| crystal | space group | system | functional | remark | result |
|---|---|---|---|---|---|
| Hf$_{4}$GaN$_{2}$ | Cmcm | - | r2SCAN | - | absorptive part of the interband relative permittivity at 0.5 eV 42; absorptive part of the interband relative permittivity at 0.75 eV 30; absorptive part of the interband relative permittivity at 1 eV 30; absorptive part of the interband relative permittivity at 1.25 eV 25; absorptive part of the interband relative permittivity at 1.5 eV 23; absorptive part of the interband relative permittivity at 2 eV 17 |
| Zn2Ge2P3Sb | C2 | - | PET-OMat-S+D3(BJ) (machine-learned potential) | - | formation energy -0.10 eV atom⁻¹ |
| wurtzite AlN | P63mc | O on N's site next to Sc on Al's site | HSE06 | - | charge-state transition level (+1/0) referenced to the VBM 4.81 eV; charge-state transition level (+1/0) under the CBM 0.79 eV; charge-state transition level (0/−1) referenced to the VBM 5.15 eV; charge-state transition level (0/−1) under the CBM 0.44 eV |
| scandium orthotantalate (ScTaO$_{4}$) | P2$_{1}$/c | - | r2SCAN | - | slope of E$_{g}$ versus pressure 6.7 meV/GPa; calculated bandgap volume deformation potential α$_{V}$ -1.41 eV; calculated dE_g^dir/d ln V -1.41 eV; hydrostatic bulk modulus 211 GPa |
| RbK2P | Pm-3m, cubic | - | SevenNet-l3i5 (machine-learned potential) | - | transverse acoustic velocity v$_{T}$ in polycrystalline form 1.432 km/s; Debye temperature from elastic constants 138.8 K |
| CaMn$_{2}$Ge$_{2}$ | I4/mmm | - | r2SCAN | - | shear modulus 48 GPa; modulus of elasticity 116 GPa |
| Ca$_{2}$BiMnO$_{6}$ | Cmc2$_{1}$ | - | HSE06 | - | formation energy -2.04 eV atom⁻¹ |
| Ti3RuPt2Si3 | P3m1 | - | MACE-MPA-0 (machine-learned potential) | - | formation energy -0.49 eV atom⁻¹ |
| Ar(111) deposited on AlN(10$\bar{1}$0), lattice match 4 | - | - | r2SCAN+rVV10 | - | interfacial work of separation 0.184 J/m^2; minimum distance across the interface d$_{min}$ 3.44 Å; dipole potential step across the interface -0.373 eV |
| 3C-carborundum | - | Zn$_{\mathrm{Si}}$ defect | HSE06 | - | charge-state transition level (+1/0) referenced to the VBM 0.32 eV; charge-state transition level (+1/0) under the CBM 1.91 eV; charge-state transition level (0/−1) referenced to the VBM 0.83 eV; charge-state transition level (0/−1) under the CBM 1.40 eV; charge-state transition level (−1/−2) referenced to the VBM 1.38 eV; charge-state transition level (−1/−2) under the CBM 0.85 eV |
| LaCuAu | P$\bar{6}$m2 | - | r2SCAN | - | La-site field-gradient asymmetry parameter 0.00; EFG tensor eigenvalue V$_{zz}$ for Cu 6.89 ×10²¹ V/m²; Cu-site field-gradient asymmetry parameter 0.00 |
| Sc$_{3}$Hf$_{4}$N$_{8}$ | R$\bar{3}$m | - | r2SCAN | - | shear modulus 164 GPa; modulus of elasticity 393 GPa |
| TiTaSnSe$_{6}$ | P3m1 | - | LDA | - | volume 21.7 Å³ per atom |
| Au$_{2}$Al$_{2}$SeTe$_{3}$ | P3m1 | - | rVV10 | without LO-TO splitting | highest-frequency Γ mode without LO–TO splitting 378 cm-1 |
| Ta$_{2}$W$_{3}$Ti$_{2}$ | R$\bar{3}$m | - | r2SCAN+SOC | - | DOS near E$_{F}$ (about ±0.2 eV) 1.149 states/eV per atom |
| BaSr$_{3}$Sc$_{2}$Ga$_{2}$O$_{10}$ | P1 | - | r2SCAN | - | Debye sound velocity 3.88 km/s; fastest elastic wave speed in any crystal direction 6.68 km/s; speed of the slowest acoustic mode in its slowest direction 3.18 km/s; polycrystalline acoustic impedance 31.7 MRayl; Cahill–Watson–Pohl κ$_{L}$,min at T = 300 K 1.06 W/(m·K) |